DFT results

Calculations on CoMn3Rh12 (space group P4/mmm) with r2SCAN yield a Mn 3d orbital occupancy per atom of 5.5, an E_F-referenced center of mass of the occupied Mn 3d partial DOS of -2.85 eV, a Co 3d orbital occupancy per atom of 7.5, an E_F-referenced center of mass of the occupied Co 3d partial DOS of -3.04 eV, a Rh 4d orbital occupancy per atom of 8.3 and an E_F-referenced center of mass of the occupied Rh 4d partial DOS of -2.88 eV.

Calculations on AuPd2Sr6 (space group P-31m) with r2SCAN yield a Pd 4d orbital occupancy per atom of 9.8, an E_F-referenced center of mass of the occupied Pd 4d partial DOS of -2.81 eV, an Au 5d orbital occupancy per atom of 9.9 and an E_F-referenced center of mass of the occupied Au 5d partial DOS of -4.69 eV.

Calculations on HfOZr3 (space group Pm-3m) with r2SCAN yield a Hf 5d orbital occupancy per atom of 3.0, an E_F-referenced center of mass of the occupied Hf 5d partial DOS of -1.27 eV, a Zr 4d orbital occupancy per atom of 3.0, an E_F-referenced center of mass of the occupied Zr 4d partial DOS of -1.75 eV, an O 2p orbital occupancy per atom of 4.8 and an E_F-referenced center of mass of the occupied O 2p partial DOS of -7.00 eV.

Calculations on AlMoV14 (space group P4/mmm) with r2SCAN yield a V 3d orbital occupancy per atom of 4.0, an E_F-referenced center of mass of the occupied V 3d partial DOS of -1.42 eV, a Mo 4d orbital occupancy per atom of 5.5, an E_F-referenced center of mass of the occupied Mo 4d partial DOS of -2.36 eV, an Al 3p orbital occupancy per atom of 2.7 and an E_F-referenced center of mass of the occupied Al 3p partial DOS of -2.73 eV.

With r2SCAN, we obtain for CoCrGa2Ir2Ti2 (space group P-4m2) an Ir 5d orbital occupancy per atom of 8.0, an E_F-referenced center of mass of the occupied Ir 5d partial DOS of -3.61 eV, a Ga 4s orbital occupancy per atom of 1.2, an E_F-referenced center of mass of the occupied Ga 4s partial DOS of -7.93 eV, a Ga 4p orbital occupancy per atom of 2.6 and an E_F-referenced center of mass of the occupied Ga 4p partial DOS of -3.99 eV.

Calculations on NScZr (space group P-6m2) with r2SCAN yield a Sc 3d orbital occupancy per atom of 1.6, an E_F-referenced center of mass of the occupied Sc 3d partial DOS of -2.64 eV, a Zr 4d orbital occupancy per atom of 2.9, an E_F-referenced center of mass of the occupied Zr 4d partial DOS of -1.82 eV, a N 2p orbital occupancy per atom of 4.1 and an E_F-referenced center of mass of the occupied N 2p partial DOS of -4.54 eV.

Calculations on AuCdKS2 (space group P2/c) with r2SCAN+rVV10 yield a S 3p orbital occupancy per atom of 5.1 and an occupied S 3p band centre relative to the VBM of -2.36 eV.

Calculations on PrRh2Sn4 (space group Pnma) with r2SCAN yield a Sn 5p orbital occupancy per atom of 2.5 and an E_F-referenced center of mass of the occupied Sn 5p partial DOS of -3.41 eV.